{"compound": "chromium chloride (CrCl2)", "space_group": "Pnnm", "method": "r2SCAN+U", "band-gap shift per unit pressure [meV/GPa]": -190, "calculated band gap volume deformation potential [eV]": 3.26, "calculated direct-gap volume deformation potential aV [eV]": 2.95, "log-log slope of magnetic moment versus volume": 0.08, "bulk modulus B [GPa]": 17.2}
{"compound": "Ba4As2O", "space_group": "P21/m", "method": "r2SCAN+rVV10", "band-gap shift per unit pressure [meV/GPa]": 157, "calculated band gap volume deformation potential [eV]": -3.85, "calculated direct-gap volume deformation potential aV [eV]": -3.57, "bulk modulus B [GPa]": 24.5}
{"compound": "strontium bismuth tantalum oxide (SrBiTaO6)", "space_group": "P-31c", "method": "r2SCAN", "band-gap shift per unit pressure [meV/GPa]": 28.9, "calculated band gap volume deformation potential [eV]": -2.24, "calculated direct-gap volume deformation potential aV [eV]": -2.70, "bulk modulus B [GPa]": 77.7}
{"compound": "HgCN2", "space_group": "P21/c", "method": "r2SCAN+rVV10", "band-gap shift per unit pressure [meV/GPa]": -13.9, "calculated band gap volume deformation potential [eV]": 0.51, "calculated direct-gap volume deformation potential aV [eV]": 1.28, "bulk modulus B [GPa]": 36.7}
{"compound": "iron chromium vanadium oxide (FeCrV4O12)", "space_group": "C2", "method": "r2SCAN+U", "band-gap shift per unit pressure [meV/GPa]": -11.0, "calculated band gap volume deformation potential [eV]": 0.74, "calculated direct-gap volume deformation potential aV [eV]": -0.06, "log-log slope of magnetic moment versus volume": 0.14, "bulk modulus B [GPa]": 67.8}
{"compound": "strontium aluminum phosphide (SrAl2P2)", "space_group": "P63/mmc", "method": "r2SCAN", "band-gap shift per unit pressure [meV/GPa]": -32.3, "calculated band gap volume deformation potential [eV]": 2.23, "bulk modulus B [GPa]": 69.1}
{"compound": "CaSn2O2(PO4)2", "space_group": "Fddd", "method": "r2SCAN", "band-gap shift per unit pressure [meV/GPa]": 38.0, "calculated band gap volume deformation potential [eV]": -4.72, "calculated direct-gap volume deformation potential aV [eV]": -4.64, "bulk modulus B [GPa]": 124}
{"compound": "calcium gold fluoride (CaAu2F12)", "space_group": "P-4m2", "method": "r2SCAN+rVV10", "band-gap shift per unit pressure [meV/GPa]": -61.9, "calculated band gap volume deformation potential [eV]": 1.11, "calculated direct-gap volume deformation potential aV [eV]": 1.11, "bulk modulus B [GPa]": 17.9}
{"compound": "samarium gallium oxide (Sm3GaO6)", "space_group": "Cmc21", "method": "r2SCAN", "remark": "4f levels left out", "band-gap shift per unit pressure [meV/GPa]": 22.8, "calculated band gap volume deformation potential [eV]": -3.28, "calculated direct-gap volume deformation potential aV [eV]": -3.83, "bulk modulus B [GPa]": 144}
{"compound": "RbLa2C6O6N6Cl", "space_group": "P63/m", "method": "r2SCAN", "band-gap shift per unit pressure [meV/GPa]": 41.0, "calculated band gap volume deformation potential [eV]": -2.07, "bulk modulus B [GPa]": 50.5}
{"compound": "Cs3(B12H12)Br", "space_group": "R-3m", "method": "r2SCAN", "band-gap shift per unit pressure [meV/GPa]": 126, "calculated band gap volume deformation potential [eV]": -1.87, "calculated direct-gap volume deformation potential aV [eV]": -2.05, "bulk modulus B [GPa]": 14.9}
{"compound": "KAlSb4", "space_group": "Pnma", "method": "r2SCAN+rVV10", "band-gap shift per unit pressure [meV/GPa]": -7.5, "calculated band gap volume deformation potential [eV]": 0.19, "calculated direct-gap volume deformation potential aV [eV]": 0.19, "bulk modulus B [GPa]": 24.9}
{"compound": "Tl2MgGeSe4", "space_group": "I-42m", "method": "r2SCAN+rVV10", "band-gap shift per unit pressure [meV/GPa]": -90.2, "calculated band gap volume deformation potential [eV]": 2.88, "calculated direct-gap volume deformation potential aV [eV]": 2.88, "bulk modulus B [GPa]": 31.9}
{"compound": "C6H11Cl13N2Zn6", "space_group": "C2", "method": "r2SCAN+rVV10", "band-gap shift per unit pressure [meV/GPa]": -38.4, "calculated band gap volume deformation potential [eV]": 0.49, "calculated direct-gap volume deformation potential aV [eV]": 0.49, "bulk modulus B [GPa]": 12.8}
{"compound": "CsPO2F2", "space_group": "Pnma", "method": "r2SCAN", "band-gap shift per unit pressure [meV/GPa]": 161, "calculated band gap volume deformation potential [eV]": -2.43, "calculated direct-gap volume deformation potential aV [eV]": -2.42, "bulk modulus B [GPa]": 15.1}
{"compound": "calcium niobium nitride (Ca5NbN5)", "space_group": "Cm", "method": "r2SCAN", "band-gap shift per unit pressure [meV/GPa]": -2.6, "calculated band gap volume deformation potential [eV]": 0.24, "calculated direct-gap volume deformation potential aV [eV]": 0.47, "bulk modulus B [GPa]": 92.5}
{"compound": "CaMg2F6", "space_group": "C2/m", "method": "r2SCAN", "band-gap shift per unit pressure [meV/GPa]": 61.3, "calculated band gap volume deformation potential [eV]": -4.38, "calculated direct-gap volume deformation potential aV [eV]": -4.10, "bulk modulus B [GPa]": 71.5}
{"compound": "Sr2NI", "space_group": "R-3m", "method": "r2SCAN+rVV10", "band-gap shift per unit pressure [meV/GPa]": -34.8, "calculated band gap volume deformation potential [eV]": 1.68, "calculated direct-gap volume deformation potential aV [eV]": 1.68, "bulk modulus B [GPa]": 48.4}
{"compound": "Sr2YNi2GaO7", "space_group": "Ima2", "method": "r2SCAN+U", "band-gap shift per unit pressure [meV/GPa]": -33.5, "calculated band gap volume deformation potential [eV]": 3.92, "calculated direct-gap volume deformation potential aV [eV]": 2.75, "log-log slope of magnetic moment versus volume": 0.20, "bulk modulus B [GPa]": 117}
{"compound": "MgZnNiTi3O9", "space_group": "P3", "method": "r2SCAN+U", "band-gap shift per unit pressure [meV/GPa]": -4.1, "calculated band gap volume deformation potential [eV]": 0.78, "calculated direct-gap volume deformation potential aV [eV]": 0.77, "log-log slope of magnetic moment versus volume": 0.01, "bulk modulus B [GPa]": 189}
{"compound": "barium lanthanum oxide (BaLa2O4)", "space_group": "Cmcm", "method": "r2SCAN", "band-gap shift per unit pressure [meV/GPa]": -34.1, "calculated band gap volume deformation potential [eV]": 3.36, "calculated direct-gap volume deformation potential aV [eV]": 2.90, "bulk modulus B [GPa]": 98.4}
{"compound": "HgZnS2", "space_group": "Pmc21", "method": "r2SCAN", "band-gap shift per unit pressure [meV/GPa]": 33.4, "calculated band gap volume deformation potential [eV]": -2.24, "calculated direct-gap volume deformation potential aV [eV]": -2.24, "bulk modulus B [GPa]": 66.9}
{"compound": "C6H12Br2N4NiO2", "space_group": "P21/c", "method": "r2SCAN+rVV10", "band-gap shift per unit pressure [meV/GPa]": 3.0, "calculated band gap volume deformation potential [eV]": -0.04, "calculated direct-gap volume deformation potential aV [eV]": 0.03, "log-log slope of magnetic moment versus volume": 0.00, "bulk modulus B [GPa]": 14.9}
{"compound": "EuHCl", "space_group": "P4/nmm", "method": "r2SCAN", "band-gap shift per unit pressure [meV/GPa]": -47.0, "calculated band gap volume deformation potential [eV]": 2.12, "calculated direct-gap volume deformation potential aV [eV]": 2.10, "log-log slope of magnetic moment versus volume": 0.00, "bulk modulus B [GPa]": 45.2}
{"compound": "silver iridium fluoride (AgIrF5)", "space_group": "C2/c", "method": "r2SCAN", "band-gap shift per unit pressure [meV/GPa]": -8.0, "calculated band gap volume deformation potential [eV]": 0.22, "calculated direct-gap volume deformation potential aV [eV]": -0.35, "log-log slope of magnetic moment versus volume": 0.22, "bulk modulus B [GPa]": 27.7}
{"compound": "Bi2O2Te", "space_group": "I4/mmm", "method": "r2SCAN", "band-gap shift per unit pressure [meV/GPa]": 35.8, "calculated band gap volume deformation potential [eV]": -2.77, "calculated direct-gap volume deformation potential aV [eV]": -3.94, "bulk modulus B [GPa]": 77.6}
{"compound": "CaV3O5", "space_group": "P21/m", "method": "r2SCAN+U", "band-gap shift per unit pressure [meV/GPa]": -15.2, "calculated band gap volume deformation potential [eV]": 2.62, "calculated direct-gap volume deformation potential aV [eV]": 2.62, "log-log slope of magnetic moment versus volume": 0.24, "bulk modulus B [GPa]": 172}
{"compound": "lanthanum gold oxide (LaAuO2)", "space_group": "Immm", "method": "r2SCAN", "band-gap shift per unit pressure [meV/GPa]": -57.3, "calculated band gap volume deformation potential [eV]": 4.46, "calculated direct-gap volume deformation potential aV [eV]": 4.25, "bulk modulus B [GPa]": 77.8}
{"compound": "scacchite (MnCl2)", "space_group": "R-3m", "method": "r2SCAN+U+rVV10", "band-gap shift per unit pressure [meV/GPa]": -67.0, "calculated band gap volume deformation potential [eV]": 1.41, "calculated direct-gap volume deformation potential aV [eV]": 1.32, "log-log slope of magnetic moment versus volume": 0.01, "bulk modulus B [GPa]": 21.1, "observed": "bulk modulus = 17.8 GPa"}
{"compound": "scheelite-type KReO4", "method": "r2SCAN", "band-gap shift per unit pressure [meV/GPa]": -40.9, "calculated band gap volume deformation potential [eV]": 1.05, "calculated direct-gap volume deformation potential aV [eV]": 1.05, "bulk modulus B [GPa]": 25.6, "observed": "bulk modulus = 18 GPa"}
{"compound": "YAgTe2O8", "space_group": "I-4", "method": "r2SCAN", "band-gap shift per unit pressure [meV/GPa]": -22.7, "calculated band gap volume deformation potential [eV]": 2.22, "calculated direct-gap volume deformation potential aV [eV]": 1.99, "bulk modulus B [GPa]": 98.1}
{"compound": "BaCuIrO6", "space_group": "C2", "method": "r2SCAN", "band-gap shift per unit pressure [meV/GPa]": -8.7, "calculated band gap volume deformation potential [eV]": 0.68, "calculated direct-gap volume deformation potential aV [eV]": 0.26, "log-log slope of magnetic moment versus volume": 0.07, "bulk modulus B [GPa]": 78.1}